C₄H₆AgN₃ in No. 33
functional: r2SCAN+rVV10
E_above_hull: 195 meV per atom
cohesive energy: 4.48 eV/atom
theoretical density: 2.56 g/cm3

Tl₄HgF₄ in No. 87
functional: r2SCAN+rVV10
E_above_hull: 51 meV per atom
cohesive energy: 3.15 eV/atom
theoretical density: 9.17 g/cm3
formation energy with SOC: -1.544 eV/atom

C₁₃H₁₆N₄O₄S in No. 2
functional: r2SCAN+rVV10
E_above_hull: 258 meV per atom
cohesive energy: 4.72 eV/atom
theoretical density: 1.51 g/cm3

KSeF₅ in No. 62
functional: r²SCAN
E_above_hull: 0.0 meV per atom
cohesive energy: 3.36 eV/atom
theoretical density: 3.28 g/cm3

ZrS₂Br₂ in No. 2
functional: r2SCAN+rVV10
E_above_hull: 0.0 meV per atom
cohesive energy: 4.39 eV/atom
theoretical density: 3.98 g/cm3

Tl3Tm2BiSe6 in C2/m
functional: r2SCAN+rVV10
remark: 4f levels left out
E_above_hull: 2 meV per atom
theoretical density: 7.98 g/cm3
formation energy with SOC: -1.179 eV/atom

Ca₅In₂Sb₆ in No. 55
functional: r2SCAN+rVV10
E_above_hull: 0.0 meV per atom
cohesive energy: 3.48 eV/atom
theoretical density: 4.91 g/cm3
formation energy with SOC: -0.937 eV/atom
measured: density = 4.9 g/cm³ (theoretical density from unit cell)

CaPuO₂I in No. 11
functional: r²SCAN
E_above_hull: 6 meV per atom
cohesive energy: 5.37 eV/atom
theoretical density: 6.37 g/cm3
formation energy with SOC: -2.892 eV/atom

C16H13ClOS in Cc
functional: r2SCAN+rVV10
E_above_hull: 191 meV per atom
cohesive energy: 5.09 eV/atom
theoretical density: 1.47 g/cm3

KCeGeSe4 in P21
functional: r2SCAN+rVV10
E_above_hull: 0.0 meV per atom
cohesive energy: 4.21 eV/atom
theoretical density: 4.62 g/cm3
measured: KCeGeSe4 (monoclinic): density = 4.57 g/cm³ (calculated from X-ray cell)

ZnTlSb in No. 62
functional: r2SCAN+rVV10
E_above_hull: 0.0 meV per atom
cohesive energy: 2.34 eV/atom
theoretical density: 8.56 g/cm3
formation energy with SOC: -0.037 eV/atom

Rb2AuVS4 in Fddd
functional: r2SCAN+rVV10
E_above_hull: 35 meV per atom
cohesive energy: 3.90 eV/atom
theoretical density: 4.21 g/cm3
formation energy with SOC: -1.060 eV/atom

NaLiMn₂Br₆ in No. 146
functional: r2SCAN+U+rVV10
E_above_hull: 39 meV per atom
theoretical density: 4.05 g/cm3

Cs₃NaZn₂F₈ in No. 164
functional: r²SCAN
E_above_hull: 39 meV per atom
cohesive energy: 3.74 eV/atom
theoretical density: 4.33 g/cm3

Cs₃ZnH₅ in No. 140
functional: r²SCAN
E_above_hull: 0.0 meV per atom
cohesive energy: 2.01 eV/atom
theoretical density: 3.75 g/cm3

BaDy₂PdO₅ in No. 127
functional: r²SCAN
remark: 4f levels left out
E_above_hull: 0.0 meV per atom
theoretical density: 8.68 g/cm3

Rb₄HgCl₆ in No. 167
functional: r2SCAN+rVV10
E_above_hull: 0.0 meV per atom
cohesive energy: 3.01 eV/atom
theoretical density: 3.67 g/cm3
formation energy with SOC: -1.924 eV/atom

Rb₂CuZnF₆ in No. 47
functional: r2SCAN+U
E_above_hull: 26 meV per atom
theoretical density: 4.99 g/cm3

Hg3ReF6 in C2/m
functional: r2SCAN+rVV10
E_above_hull: 0.0 meV per atom
cohesive energy: 3.28 eV/atom
theoretical density: 9.18 g/cm3

Pa₂Br₈Cl in No. 12
functional: r2SCAN+rVV10
E_above_hull: 21 meV per atom
cohesive energy: 4.11 eV/atom
theoretical density: 4.99 g/cm3
formation energy with SOC: -1.676 eV/atom

Na₆TlF₁₂ in No. 148
functional: r²SCAN
E_above_hull: 35 meV per atom
cohesive energy: 3.29 eV/atom
theoretical density: 3.50 g/cm3
formation energy with SOC: -2.275 eV/atom

C₁₂H₂₄B₂F₈GdNa₅O₂₁ in No. 155
functional: r2SCAN+rVV10
E_above_hull: 116 meV per atom
cohesive energy: 4.69 eV/atom
theoretical density: 2.23 g/cm3

C₁₄H₁₂CoN₄O₂ in No. 15
functional: r2SCAN+rVV10
E_above_hull: 192 meV per atom
cohesive energy: 5.17 eV/atom
theoretical density: 1.62 g/cm3

Ba₃BiRuIrO₉ in No. 9
functional: r²SCAN
E_above_hull: 11 meV per atom
cohesive energy: 5.12 eV/atom
theoretical density: 7.78 g/cm3
formation energy with SOC: -1.938 eV/atom